Calculated properties

At the r2SCAN meta-GGA level, Ag5In6 [C2/m] shows a ΔEf of 0.0 eV atom⁻¹.
At the r2SCAN meta-GGA level, monoclinic Ba3Pd2Au4 [C2/m, monoclinic] shows a ΔEf of -0.7 eV atom⁻¹.